r²SCAN predicts that amorphous Si0.4Sr0.4B0.2O1.5 (remark: a learned potential made the glass) has a static dielectric constant of 7.734.

r²SCAN predicts that amorphous Zn46Ga32Sn22 oxide (remark: a learned potential made the glass) has a static dielectric constant of 14.277.

r²SCAN gives amorphous Ge0.55Ta0.45O2.225 (remark: a learned potential made the glass) a static dielectric constant of 12.3.

r²SCAN predicts that amorphous Si19As9Sb7Se65 (remark: a learned potential made the glass) has a static dielectric constant of 9.668.

r²SCAN predicts that amorphous Ta0.54Zr0.33Bi0.13O2.205 (remark: a learned potential made the glass) has a static dielectric constant of 21.707.

r²SCAN gives amorphous In0.81Zn0.19O1.41 (remark: a learned potential made the glass) a static dielectric constant of 15.821.

r²SCAN gives amorphous Sn0.69In0.19Ga0.12O1.845 (remark: a learned potential made the glass) a static dielectric constant of 14.859.

r²SCAN gives amorphous SiBAlOxNy (Si:B:Al = 40:39:21, O:N = 81:19) (remark: a learned potential made the glass) a static dielectric constant of 4.947.